Calculated properties

Compound	Symmetry	Method	Result
AlBN₂	No. 160	DFT-PBE	unit cell volume (hexagonal axes, 24 atoms) 199.2 Å³; volume per atom 8.298 Å³
Nb₄Ta₃Ti	No. 123	PET-OMat-S (machine-learned potential)	cell volume V (8 atoms) 145.0 Å³
F₆FeLi	No. 148	DFT-r2SCAN	cell volume (hexagonal axes) 296.8 Å³; number of atoms in the cell 24; volume per atom 12.37 Å³
Hf₂KLaO₆	No. 38	DFT-PBEsol	unit cell volume (20 atoms) 272.6 Å³
MgMn₂O₄	No. 4	r2SCAN+U	unit cell volume 139.6 Å³; number of atoms in the cell 14
Pb₇S₈Sn	No. 225	DFT-PBEsol	volume of the conventional unit cell 1629 Å³; number of formula units Z 4
BeGa₂N₄Si	No. 156	DFT-r2SCAN	volume of the unit cell 80.88 Å³; number of atoms in the cell 8
Br₂Cs₄NNa	No. 166	DFT-PBEsol	volume of the unit cell (hexagonal axes) 871.6 Å³; number of formula units Z 3
MnS₂Zn	No. 123	DFT-r2SCAN	unit-cell volume 67.69 Å³; number of atoms in the cell 4
FeGa₆Ge₆Tb₄	No. 229	DFT-r2SCAN	volume of the conventional unit cell (34 atoms) 634.4 Å³
RbKTl2Br2Cl2	P2/m	mBEEF	conventional cell volume (8 atoms) 299.0 Å³
AuInY₂	No. 123	DFT-r2SCAN	cell volume (Z = 1) 99.52 Å³
CdPo	No. 216	DFT-r2SCAN	unit-cell volume (8 atoms) 307.9 Å³
Al₂NiPt	No. 119	DFT-r2SCAN	unit cell volume 105.6 Å³; number of atoms in the cell 8
HfS₄Ti	No. 115	PET-OMat-S (machine-learned potential)	unit cell volume 117.3 Å³; number of formula units Z 1; volume per atom 19.55 Å³
AgPd(CO3)2	P-1	DFT-r2SCAN	unit cell volume 112.5 Å³; number of formula units Z 1
A15 GaNb₃	-	DFT-r2SCAN	volume of the conventional unit cell (8 atoms) 137.5 Å³
S₃Se₃TiZr₂	No. 156	r2SCAN+rVV10	unit-cell volume (Z = 1) 207.7 Å³
Bi₂BrO₄Tl	No. 129	r2SCAN+rVV10	unit cell volume (Z = 2) 280.0 Å³; volume per atom 17.50 Å³
I₄PtRa₃	No. 176	r2SCAN+rVV10	cell volume V (Z = 2) 665.3 Å³
Cu₂GeS₃	No. 8	DFT-PBEsol	unit cell volume 435.8 Å³; number of formula units Z 4; volume per atom 18.16 Å³
Ta3W6NbMo2	Immm	DFT-r2SCAN	unit-cell volume 393.8 Å³; number of formula units Z 2
MnNi5S	P4/mmm	DFT-r2SCAN	volume of the unit cell (Z = 1) 80.43 Å³
MgHfCo2	Fm-3m	WC	unit cell volume 223.2 Å³; number of atoms in the cell 16
C₃NV₄	No. 221	DFT (LDA)	unit cell volume 67.75 Å³; number of atoms in the cell 8; volume per atom 8.469 Å³
CdF₄Sr	No. 88	vdW-DF2	unit-cell volume (24 atoms) 382.6 Å³
CdTe₂Zn	No. 166	DFT (LDA)	cell volume V (hexagonal axes) 293.3 Å³; number of formula units Z 3
NiO₆SSr	No. 149	DFT-r2SCAN	volume of the unit cell 102.8 Å³; number of formula units Z 1
Ba₂N₃	No. 2	r2SCAN+rVV10	cell volume (Z = 2) 218.1 Å³; volume per atom 21.81 Å³
ordered InSb₀.₇₅P₀.₂₅	No. 8	r2SCAN+rVV10	unit-cell volume (16 atoms) 515.3 Å³
Ga₂Se₆Sr₃	No. 139	DFT-HSE06	volume of the unit cell 606.6 Å³; number of atoms in the cell 22; volume per atom 27.57 Å³
Ti3Ir2NiGa3	P-62m	DFT-PBEsol	cell volume 128.8 Å³; number of atoms in the cell 9